Computed values

With r2SCAN meta-GGA, we obtain for tetragonal Pd3Y (space group I4/mmm) a Drude plasma frequency of 3.62 eV, a √⟨v_F²⟩ of 4.39 ×10⁵ m/s, a product of resistivity and mean free path of 19.6 ×10⁻¹⁶ Ω m², a plasma frequency along the direction where it is lowest of 3.58 eV, a highest plasma frequency ωp in any direction of 3.69 eV and a ρ0λ along the best axis of 18.8 ×10⁻¹⁶ Ω m².
Calculations on orthorhombic IrNi5Fe2 (space group Pbam) with r2SCAN meta-GGA yield an electric field gradient (EFG) Vzz at iron nuclei of 2.16 ×10²¹ V/m² and an asymmetry parameter η of the Fe EFG tensor of 0.03.
With r2SCAN meta-GGA, we obtain for tetragonal In2Ni2Sc (space group P4/nmm) a spectral width of the hyperbolic regime of 0.00 eV and an average interband dielectric loss factor ε″ over the 800–2500 nm band of 42.
With r2SCAN meta-GGA, we obtain for tetragonal Zn6TiMg (space group P4/mmm) an electric field gradient (EFG) Vzz at magnesium nuclei of -0.14 ×10²¹ V/m², an asymmetry parameter η of the Mg EFG tensor of 0.00, a magnitude of e²qQ/h at the Mg site of 0.690 MHz, a highest Mg NQR frequency of 0.207 MHz, an electric field gradient (EFG) Vzz at titanium nuclei of -0.17 ×10²¹ V/m² and an asymmetry parameter η of the Ti EFG tensor of 0.00.
Calculations on triclinic Al2ZnSeS3 (space group P1) with r2SCAN meta-GGA yield a frequency of the strongest IR mode of 440 1/cm, an integrated intensity of the strongest infrared absorption band of 520 km/mol, a ΣI_IR of 2758 km/mol and a max. polar LO freq. of 495 1/cm.
Calculations on cubic InAgPdMg (space group F-43m) with r2SCAN meta-GGA yield a dimensionless electron–phonon coupling (EPC) strength λ of 0.33, a relative contribution of the three lowest phonon branches to λ of 49 %, a superconducting transition temperature of 0.00 K, an anisotropic superconducting transition temperature of 0.00 K, a phonon-enhanced Sommerfeld coefficient of 3.6 mJ/(K² mol of formula units) and a total DOS at the Fermi level (both spins) of 0.28 per eV per atom.
Calculations on Re2SCl8 (space group C2/m) with r2SCAN+rVV10 yield a mean net atomic charge of Re from Bader analysis of 1.79 e, a mean net atomic charge of S from Bader analysis of -0.30 e and a mean net atomic charge of Cl from Bader analysis of -0.41 e.
Calculations on C24H14F12N4O8Rh2 (space group P-1) with r2SCAN+rVV10 yield an atomic volume of 11 A^3/atom.
Calculations on p-type conduction in orthorhombic InZnF3 (space group Cmcm) with HSE06+SOC yield a max. power factor/τ (T = 300 K) of 93 ×10¹⁰ W/(m K² s), a max. power factor/τ (T = 600 K) of 140 ×10¹⁰ W/(m K² s) and a max. power factor/τ (T = 900 K) of 170 ×10¹⁰ W/(m K² s).
Calculations on monoclinic Mn3O4F2 (space group P2_1/c) with r2SCAN+U yield a closest Mn–O contact distance of 1.84 Å and a closest Mn–F contact distance of 1.96 Å.
With HSE06 hybrid DFT, we obtain for monoclinic CrBiBr6 (space group C2) a computed minimum direct band gap of 2.69 eV and a computed SOC-corrected band gap of 2.45 eV.
Calculations on AgCuCrF6 (space group C2/c) with r2SCAN+U yield an rms displacement of Cr along the a axis at 298 K of 0.101 Å, a root mean square displacement (RMSD) of Cr along the crystallographic b axis at 298 K of 0.097 Å, an rms displacement of Cr along c at 298 K of 0.127 Å, an rms displacement of F along the a axis at 298 K of 0.136 Å, a root mean square displacement (RMSD) of F along the crystallographic b axis at 298 K of 0.133 Å and an rms displacement of F along c at 298 K of 0.157 Å.